Simulation summary

When MoGeC2 in #156 is calculated with PBEsol+DMFT, the electronic specific-heat coefficient γ is 4.048 mJ/(mol K²).
When LaY3Bi4 in Cmmm is calculated with r²SCAN+rVV10, the energy above the convex hull is 11 meV/atom, the cohesive energy is 4.60 eV atom⁻¹, the Fermi-level density of states is 0.11 per eV per atom, the bare Sommerfeld coefficient is 2.08 mJ/(mol K²), the density is 7.94 g cm⁻³ and the formation energy E_f calculated with spin–orbit coupling (SOC) is -1.155 eV atom⁻¹.
We ran r2SCAN meta-GGA on Mg6Pt2Ga in Immm and found that its energy above the convex hull is 80 meV/atom, its cohesive energy is 3.23 eV atom⁻¹, its Fermi-level density of states is 0.41 per eV per atom, its bare Sommerfeld coefficient is 8.64 mJ/(mol K²), its density is 5.69 g cm⁻³ and its formation energy E_f calculated with spin–orbit coupling (SOC) is -0.500 eV atom⁻¹.
We ran r2SCAN meta-GGA on Sc2Hf3TiN6 in #12 and found that its energy above the convex hull is 21 meV/atom, its cohesive energy is 7.08 eV atom⁻¹, its Fermi-level density of states is 0.27 per eV per atom, its bare Sommerfeld coefficient is 7.6 mJ/(mol K²), its density is 9.36 g cm⁻³ and its formation energy E_f calculated with spin–orbit coupling (SOC) is -2.027 eV atom⁻¹.
We ran r2SCAN meta-GGA on CoSn3 with 4/8 of the Co sublattice occupied by Pt and found that its ΔV/V on formation from the elements is -9.85 %, its enthalpy of formation is -0.182 eV/atom and its energy above the convex hull of competing phases is 0.022 eV/atom.
When Ir2Cu3Zn4 in #12 is calculated with r2SCAN meta-GGA, the energy above the convex hull is 57 meV/atom, the cohesive energy is 3.68 eV atom⁻¹, the Fermi-level density of states is 0.33 per eV per atom, the bare Sommerfeld coefficient is 6.93 mJ/(mol K²), the density is 11.9 g cm⁻³ and the formation energy E_f calculated with spin–orbit coupling (SOC) is -0.140 eV atom⁻¹.
We ran r2SCAN meta-GGA on Sc5Mg2Pt2In in #127 and found that its energy above the convex hull is 65 meV/atom, its cohesive energy is 4.42 eV atom⁻¹, its Fermi-level density of states is 0.73 per eV per atom, its bare Sommerfeld coefficient is 17.2 mJ/(mol K²), its density is 5.74 g cm⁻³ and its formation energy E_f calculated with spin–orbit coupling (SOC) is -0.682 eV atom⁻¹.
We ran PBEsol+DMFT on HfZr2PdNi3P4 in Pm and found that its electronic specific-heat coefficient γ is 5.49 mJ/(mol K²).